Computed values

formula & symmetry & functional & ion-clamped dielectric constant & ionic part of the relative permittivity & n & refractive index anisotropy (Δn) & optical reflectivity at photon energies below E_g & electronic polarisability [Å³ per formula unit] \\
\hline
tetragonal ScGeNbO₆ & P4₂nm & r2SCAN & 4.91 & 23.6 & 2.21 & 0.115 & 0.143 & 13.4 \\